[DFT-r2SCAN] ordered LiTa0.25Nb0.75O3 (space group R3): isochoric molar heat capacity at 50 K = 9.0 J/(mol K), isochoric molar heat capacity at 100 K = 33.5 J/(mol K), isochoric molar heat capacity at 200 K = 73.5 J/(mol K), isochoric molar heat capacity at 298 K = 94.0 J/(mol K), isochoric molar heat capacity at 600 K = 115.0 J/(mol K), isochoric molar heat capacity at 1000 K = 121.0 J/(mol K)